Formula; Space group; Method; Magnetic moment [μB/formula unit]
CaReN3; R3c; r2SCAN; 0.00